First-principles data

* CuAu-ordered Ga₀.₅Al₀.₅As in #115, Al hopping between interstitial positions, ion charge: 3, path: the easiest that leads in all three directions: r2SCAN on a learned potential's paths 3D migration barrier 1.10 eV
* SrRu2O6 in P-31m, Sr migration by the interstitial mechanism, charge: 2, path: the easiest that leads in all three directions: r2SCAN on a learned potential's paths 3D migration barrier 3.14 eV